Compound	Space group	Theory	Layer thickness between outermost nuclei [Å]	Layer strain when freed [%]	Layer spacing in the crystal [Å]	Shortest contact between layers [Å]
Ce1 Cl6 Li2	P-31c	r2SCAN+rVV10	2.82	0.0	5.84	3.71